CuMg5O6 (space group C2/m) by HSE06 hybrid DFT (remark: without scattering by spins) -> 300 K lattice thermal conductivity (LTC) along a from the Peierls–Boltzmann equation using HSE06 13.00 W/m·K, phononic thermal conductivity κph parallel to the crystallographic b axis at 300 K from the BTE at the HSE06 level 14.53 W/m·K, c-axis κl at T = 300 K obtained by solving the BTE at the HSE06 level 12.85 W/m·K, orientation-averaged phonon thermal conductivity at 300 K excluding phonon-isotope scattering (BTE with the HSE06 hybrid functional) 14.08 W/m·K, lattice thermal conductivity (LTC) along the highest-LTC direction, HSE06-BTE, 300 K 14.69 W/m·K
V2Mo3Cr4 (space group P-3m1), (10-10) surface, 14.5 Å film by HSEsol -> vacuum work function 4.2 eV
Y4In3 (space group R-3) by r2SCAN meta-GGA -> calculated density 6.04 g/cm³, E_compound − E_competing phases 55 meV per atom, atomization energy per atom 3.93 eV/atom, N(EF) 0.74 per eV per atom
HfTeS4 (space group C2/m) by r2SCAN + SOC -> VB spin splitting 0.00 meV, α (VB spin splitting) 0.00 eV Å, spin splitting of the conduction band 0.00 meV, linear spin-splitting coefficient of the conduction band 0.00 eV Å
ZnGeAs2(110) [I-42d]/Se(10-10) [P3_121] interface by r2SCAN+rVV10 -> work of separation 0.44 J/m², minimum interfacial distance 2.42 Å, dipole-induced potential shift at the interface 0.10 eV
TaZnAl2 (space group I4/mmm) by r2SCAN meta-GGA -> elastic stiffness constant C13 67.04 GPa, elastic stiffness constant C33 286.8 GPa, elastic stiffness constant C44 106.3 GPa, polycrystalline Poisson's ratio ν (Hill average) 0.227, longitudinal acoustic velocity (polycrystalline average) 5.801 km/s, polycrystalline transverse sound velocity 3.450 km/s
ScZrPdPt (space group F-43m) by r2SCAN meta-GGA -> 3d-projected local density of states at the Fermi level per eV per scandium atom 0.78, 4d-projected local density of states at the Fermi level per eV per zirconium atom 1.23, 4d-projected local density of states at the Fermi level per eV per palladium atom 0.28, 5d-projected local density of states at the Fermi level per eV per platinum atom 0.29
BeCdSe2 (space group Pna21) by DFT (PBEsol) -> E_form -0.7 eV/atom